Simulation summary

| formula | space group | case | method | remark | result |
|---|---|---|---|---|---|
| ramsdellite titanium(IV) oxide | - | - | the RPA on two polymorphs | - | RPA correction to ΔE relative to the starting polymorph 0.0 meV/atom; energy above the starting polymorph (RPA) 0.0 meV/atom |
| LaYRhGa | Amm2, orthorhombic | - | r²SCAN | - | spectral reflectance R(λ) at 450 nm 48 %; spectral reflectance R(λ) at 550 nm 48 %; spectral reflectance R(λ) at 633 nm 54 %; spectral reflectance R(λ) at 650 nm 54 % |
| MnIr2Al3 | P4/mmm, tetragonal | -3.6% biaxial strain in the (110) plane | r²SCAN | doubtful | average volume per atom 12.9 Å³ per atom |
| C7H4BrNO | P21, monoclinic | - | LDA | doubtful | electron effective mass m* 5.75 m_e |
| ZrSn3TeS7 | Pm, monoclinic | - | rev-vdW-DF2 | - | average volume per atom 24.3 Å³ per atom |
| BaLaGe2 | Cmcm, orthorhombic | - | r²SCAN | - | slope of ln(magnetic moment) vs. ln(volume) 1.20; K 41.9 GPa |
| Cs2CuVCl6 | P-3m1 | - | r²SCAN+U+rVV10 | - | magnetic moment at the Cu site -0.10 Bohr magnetons; magnetic moment at the V site 1.82 Bohr magnetons |
| SrCaTi2O6 | Pmc21, orthorhombic | - | r²SCAN | - | effective e_33 along the optimum direction 7.82 C m⁻²; maximum d_33 over all directions 50.4 pC/N; largest shear component of the piezoelectric strain tensor 103 pC/N; absolute hydrostatic piezoelectric constant d_h 27.1 pC/N; longitudinal g_max 40.7 mV m/N; (k_t²)_max 25.1 % |
| CuSnBi | R-3m | on the lattice of NiSnBi | HSE06+D3(BJ) | - | N(E) within ~0.2 eV of E_F 0.337 states/eV per atom |
| Pb2OClF | Cmme | - | HSE06 | - | ε_∞ 4.25; optical refractive index 2.06; Δn 0.083; normal-incidence reflectance below the band gap 0.120; high-frequency polarizability α_∞ 13.1 Å³ per formula unit |
| Y4GeTeS2 | P2/m, monoclinic | - | r²SCAN | - | volume-normalized absorption cross section of a small nanosphere in water (400–700 nm) 19 μm²/μm³; volume-normalized absorption cross section of a small nanosphere in water (700–1350 nm) 14 μm²/μm³ |
| Ti3FeRh2 | P4/mmm | (110) surface, 8.2 Å film | r²SCAN+rVV10 | - | N(E) within ~0.2 eV of E_F 0.768 states/eV per atom |
| NaAg4Br5 | I4/mmm, tetragonal | - | PBEsol | - | lowest optical phonon frequency at Γ (imaginary shown as negative) 19.23 cm^-1 |
| LaZn5 | P6/mmm | - | r²SCAN | - | bare intraband plasma frequency ħω_p 4.32 eV; minimum Drude plasma frequency over polarization directions 3.97 eV; energy of the lowest-lying plasmon 11.59 eV; negative of the ratio of the real to the imaginary part of the permittivity at 633 nm 0.03; solar absorptivity of the opaque material 37 %; VLT (10 nm film) 14 % |
| Ca2HfGeO6 | P21/c, monoclinic | temperature: 300, carriers: electrons, doping: 19 | r²SCAN | - | electron drift mobility along the second-best axis at T = 300 K from AMSET 50 cm2/V·s; ratio of POP to total scattering rate for electrons in the pristine crystal at T = 300 K 96 %; polar optical phonon scattering rate of electrons in the pure crystal at 300 K 45.5 per ps; AMSET carrier mobility at an n-type doping level of 10¹⁹ cm⁻³ and T = 300 K 63 cm2/V·s; n-type electrical conductivity from AMSET at a carrier density of 10¹⁹ cm⁻³ and T = 300 K 101 S/cm; peak n-type thermoelectric power factor S²σ at 300 K along the most favorable axis, from AMSET 17.1 μW/(cm K²) |
| Cu2CdGeSeS3 | Cm, monoclinic | - | r²SCAN | - | highest polar LO phonon frequency 377 cm^-1 |
| CaZn2 | Imma, orthorhombic | - | r²SCAN | - | C11 117 GPa; C12 14.5 GPa; C13 37.0 GPa; C22 94.3 GPa; C23 33.6 GPa; C33 73.9 GPa |
| UIBr6 | C2/m, monoclinic | - | r²SCAN+rVV10 | - | absolute value of the spin moment μ_S at the U site (SOC included) 1.09 Bohr magnetons; spin contribution to the total magnetic moment with SOC 0.94 μB per formula unit |
| PrNb3O9 | P21/c, monoclinic | - | r²SCAN | - | C44 56.9 GPa; C55 103 GPa; C66 82.2 GPa; C15 -0.4 GPa; C25 11.4 GPa; C35 -0.6 GPa |
| CaRh2O4 | Fd-3m, cubic | at 600 K | r²SCAN | - | wavenumber below which vibrational modes carry 50% of the heat current 74 cm^-1; wavenumber below which vibrational modes carry 90% of the heat current 224 cm^-1 |
| ZrTaVO6 | P42nm | - | r²SCAN+U | - | C11 284 GPa; C12 194 GPa; C13 160 GPa; C33 433 GPa; C44 70.3 GPa; C66 212 GPa |
| YSc5In2 | Pbam, orthorhombic | - | r²SCAN | - | enthalpy of formation -0.35 eV per atom |
| FeIr6Cu | P4/mmm, tetragonal | - | HSE06 | - | magnetic moment per atom 0.74 μB/atom |
| FeCoSi | P-62m, hexagonal | - | r²SCAN | - | V_zz at the Fe nucleus 1.27 ×10²¹ V/m²; iron electric field gradient (EFG) asymmetry parameter 0.58; V_zz at the Co nucleus -0.72 ×10²¹ V/m²; cobalt electric field gradient (EFG) asymmetry parameter 0.00; modulus of the cobalt nuclear quadrupole coupling e²Qq/h 7.29 MHz; highest nuclear quadrupole resonance frequency of cobalt 1.56 MHz |